{"formula": "MnCuCaTe₃", "sg": "P2₁/m", "xc": "r2SCAN+rVV10", "Ca-3d N(EF) per eV per Ca atom": 0.13, "Cu-3d N(EF) per eV per Cu atom": 0.21, "Mn-3d N(EF) per eV per Mn atom": 0.23, "Te-5s N(EF) per eV per Te atom": 0.009, "Te-5p N(EF) per eV per Te atom": 0.53}
{"formula": "AlAg₂Ca₂", "sg": "C2/m", "xc": "DFT (r2SCAN)", "Ca-3d N(EF) per eV per Ca atom": 0.53, "Ag-4d N(EF) per eV per Ag atom": 0.054, "Al-3p N(EF) per eV per Al atom": 0.97}
{"formula": "ordered BaMg₀.₂₅Zn₀.₇₅", "sg": "P4/mmm", "xc": "DFT (r2SCAN)", "Ba-5d N(EF) per eV per Ba atom": 0.92, "Zn-3d N(EF) per eV per Zn atom": 0.005}
{"formula": "ZnCuSc", "sg": "P6̄2m", "xc": "DFT (r2SCAN)", "Sc-3d N(EF) per eV per Sc atom": 1.08, "Cu-3d N(EF) per eV per Cu atom": 0.087, "Zn-3d N(EF) per eV per Zn atom": 0.010}
{"formula": "Ga₅U₃", "sg": "Cmcm", "xc": "DFT (r2SCAN)", "U-6d N(EF) per eV per U atom": 0.40, "U-5f N(EF) per eV per U atom": 1.02, "Ga-4s N(EF) per eV per Ga atom": 0.016, "Ga-4p N(EF) per eV per Ga atom": 0.19}
{"formula": "Tl₉Pd₁₃", "sg": "P3̄m1", "xc": "DFT (r2SCAN)", "Pd-4d N(EF) per eV per Pd atom": 0.19, "Tl-6s N(EF) per eV per Tl atom": 0.065, "Tl-6p N(EF) per eV per Tl atom": 0.33}
{"formula": "Co2PtSb6", "sg": "P-31m", "xc": "DFT (r2SCAN)", "Co-3d N(EF) per eV per Co atom": 0.64, "Pt-5d N(EF) per eV per Pt atom": 0.10, "Sb-5s N(EF) per eV per Sb atom": 0.020, "Sb-5p N(EF) per eV per Sb atom": 0.44}
{"formula": "Sc₃Si₂", "sg": "P4/mbm", "xc": "DFT (r2SCAN)", "Sc-3d N(EF) per eV per Sc atom": 0.97, "Si-3p N(EF) per eV per Si atom": 0.21}